Calculated properties

Task: estimate the DFT (PBEsol) result for TiMoRu3Co3 (P-4m2).
Answer: volume of the unit cell (8 atoms) 99.75 Å³

Task: estimate the DFT-LDA result for tetragonal Pb$_{2}$CdMgAs$_{4}$ (I-4).
Answer: volume of the unit cell 448.9 Å³ and number of formula units Z 2

Task: estimate the r2SCAN meta-GGA result for PdZr2SeS3 (Pm).
Answer: volume of the unit cell (Z = 1) 152.2 Å³

Q: What does rSCAN give for cubic Zn$_{2}$Au (Fm-3m)?
A: The volume of the unit cell is 217.8 Å³ and the number of atoms in the cell is 12.

Task: estimate the PBE+D3(BJ) result for hexagonal NbSe$_{2}$ (P6$_{3}$/mmc).
Answer: volume of the unit cell (6 atoms) 122.8 Å³

Task: estimate the HSE06 hybrid DFT result for α-BiB$_{3}$O$_{6}$ (C2).
Answer: volume of the unit cell (Z = 2) 236.8 Å³

Task: estimate the r2SCAN meta-GGA result for orthorhombic Ni$_{5}$KGe$_{3}$ (Cmcm).
Answer: volume of the unit cell (Z = 4) 542.2 Å³ and volume per atom 15.06 Å³

Task: estimate the r2SCAN meta-GGA result for monoclinic Nb$_{15}$SrC$_{8}$ (Cm).
Answer: volume of the unit cell 698.4 Å³, number of formula units Z 2 and volume per atom 14.55 Å³

Q: What does DFT (PBE) give for hexagonal Ir$_{3}$Ti$_{3}$GeSi$_{2}$ (P-6)?
A: The volume of the unit cell (9 atoms) is 134.2 Å³.

Task: estimate the r2SCAN+rVV10 result for rhombohedral Ba$_{2}$TeS (R3m).
Answer: volume of the unit cell (hexagonal axes) 450.7 Å³ and number of formula units Z 3

Q: What does DFT (PBEsol) give for rock-salt ZrN (Fm-3m)?
A: The volume of the unit cell (8 atoms) is 94.50 Å³.

Q: What does SOGGA give for rhombohedral ZnHg$_{2}$PbTe$_{4}$ (R3m)?
A: The volume of the unit cell (hexagonal axes) is 835.6 Å³, the number of formula units Z is 3 and the volume per atom is 34.82 Å³.

Q: What does r2SCAN meta-GGA give for tetragonal Cu$_{2}$CeSi$_{2}$ (I4/mmm)?
A: The volume of the unit cell (10 atoms) is 161.2 Å³ and the volume per atom is 16.12 Å³.

Task: estimate the PET-OMat-S (machine-learned potential) result for Ga2InAsSb2 (P3m1).
Answer: volume of the unit cell (6 atoms) 180.9 Å³

Task: estimate the PBE+U result for tetragonal CuEuC$_{4}$ (I4/mmm).
Answer: volume of the unit cell (Z = 8) 662.9 Å³

Q: What does AM05 give for K4Si23 (Pm-3n)?
A: The volume of the unit cell is 1079 Å³ and the number of formula units Z is 2.

Task: estimate the SevenNet-0 (machine-learned potential) result for orthorhombic TiZr$_{3}$O$_{8}$ (Pmmm).
Answer: volume of the unit cell 130.8 Å³ and number of formula units Z 1

Q: What does DFT (PBEsol) give for cubic HgMgF$_{3}$ (Pm-3m)?
A: The volume of the unit cell (Z = 1) is 63.77 Å³.

Task: estimate the r2SCAN meta-GGA result for cubic IrAgO$_{3}$ (Fd-3m).
Answer: volume of the unit cell 1020 Å³ and number of formula units Z 16

Q: What does r2SCAN+SOC give for orthorhombic GaIrLaCa (Amm2)?
A: The volume of the unit cell is 199.3 Å³ and the number of formula units Z is 2.

Q: What does AM05 give for monoclinic MnCuO$_{2}$?
A: The volume of the unit cell (8 atoms) is 90.00 Å³.

Q: What does GFN1-xTB (tight binding) give for trigonal In$_{6}$N$_{5}$P (P3m1)?
A: The volume of the unit cell (Z = 1) is 225.4 Å³ and the volume per atom is 18.78 Å³.

Q: What does DFT (PBEsol) give for trigonal Co$_{2}$ZrLaGe$_{2}$ (P-3m1)?
A: The volume of the unit cell (6 atoms) is 107.0 Å³ and the volume per atom is 17.83 Å³.

Task: estimate the vdW-DF2 result for monoclinic Pb$_{2}$RbCl$_{5}$ (P2$_{1}$/c).
Answer: volume of the unit cell (32 atoms) 985.9 Å³ and volume per atom 30.81 Å³

Q: What does DFT (PBEsol) give for hexagonal Cd$_{2}$Ti$_{6}$P (P-62m)?
A: The volume of the unit cell (Z = 1) is 151.6 Å³.

Task: estimate the MACE-MPA-0 (machine-learned potential) result for hexagonal Fe$_{2}$AsTe (P6$_{3}$/mmc).
Answer: volume of the unit cell (Z = 2) 131.5 Å³

Task: estimate the DFT-LDA result for cubic Sn$_{3}$Np (Pm-3m).
Answer: volume of the unit cell 92.75 Å³, number of formula units Z 1 and volume per atom 23.19 Å³

Task: estimate the r2SCAN meta-GGA result for orthorhombic AuFeSi$_{2}$ (C222$_{1}$).
Answer: volume of the unit cell (16 atoms) 234.6 Å³ and volume per atom 14.66 Å³

Task: estimate the WC result for rhombohedral LaTlTe$_{2}$ (R3m).
Answer: volume of the unit cell (hexagonal axes) 444.2 Å³, number of formula units Z 3 and volume per atom 37.01 Å³

Q: What does MACE-MPA-0 (machine-learned potential) give for cubic Al$_{12}$Co (Im-3)?
A: The volume of the unit cell (26 atoms) is 413.7 Å³ and the volume per atom is 15.91 Å³.

Q: What does optB88-vdW give for hexagonal Pt$_{6}$ZrSi$_{4}$ (P-6m2)?
A: The volume of the unit cell is 173.0 Å³ and the number of atoms in the cell is 11.

Q: What does rev-vdW-DF2 give for trigonal Pt$_{2}$TiSe$_{3}$Te$_{3}$ (P31m)?
A: The volume of the unit cell is 215.8 Å³ and the number of formula units Z is 1.